| crystal | space group | theory | result |
|---|---|---|---|
| trigonal ordered In0.5Ga0.5N | P3m1 | PET-OMat-S (machine-learned potential) | cell volume V 55.62 Å³; number of atoms in the cell 4; volume per atom 13.91 Å³ |
| cubic Ba1 Nb1 O6 Sr1 Zr1 | F-43m | DFT-PBEsol | volume of the conventional unit cell 551.2 Å³; number of atoms in the cell 40; volume per atom 13.78 Å³ |
| orthorhombic C4 Nb1 V3 | Pmm2 | DFT-HSE06 | volume of the unit cell (8 atoms) 94.02 Å³; volume per atom 11.75 Å³ |
| rhombohedral Bi2 Hf1 Mg1 O6 | R3 | r2SCAN-L | unit cell volume (hexagonal axes, 30 atoms) 403.3 Å³ |
| tetragonal As2 C1 Li2 | I4/mmm | DFT-PBEsol | volume of the unit cell (10 atoms) 263.0 Å³ |
| triclinic Ag13 Ga2 | P-1 | r2SCAN+rVV10 | unit cell volume (Z = 1) 251.2 Å³ |
| cubic Ag1 Ga1 La2 | Fm-3m | r2SCAN+rVV10 | volume of the conventional unit cell 434.2 Å³; number of atoms in the cell 16 |
| monoclinic Fe15 Mn1 P64 | C2 | DFT-r2SCAN | cell volume (160 atoms) 2259 Å³ |
| rhombohedral Al2 Co5 Pt1 | R-3m | EAM (force field) | volume of the conventional unit cell (hexagonal axes, 24 atoms) 294.7 Å³ |
| SrSbO3 | P21/c | DFT-r2SCAN | volume of the unit cell 286.2 Å³; number of formula units Z 4 |
| tetragonal Ag6 Si1 | P4/mmm | BEEF-vdW | cell volume (7 atoms) 132.1 Å³ |
| Zr4Ru8SnGe3 | Pm-3m | DFT-PBEsol | cell volume V 245.4 Å³; number of atoms in the cell 16; volume per atom 15.34 Å³ |
| monoclinic C2 N5 Ti6 Zr1 | Cm | DFT-PBEsol | volume of the conventional unit cell 277.1 Å³; number of formula units Z 2 |
| trigonal As2 Bi4 S3 | P3m1 | r2SCAN+rVV10 | unit cell volume 243.8 Å³; number of formula units Z 1; volume per atom 27.09 Å³ |
| tetragonal Al3 Pt2 Ti1 W2 | P4mm | DFT-PBEsol | cell volume (Z = 1) 119.7 Å³ |
| trigonal Au1 Cu4 In1 | P3m1 | DFT-PBEsol | cell volume (6 atoms) 86.11 Å³ |